V$_{11}$W$_2$ (space group R-3m) was studied in r2SCAN meta-GGA, where its nearest neighbours (V–V) equals 2.31 Å and its nearest neighbours (V–W) equals 2.76 Å.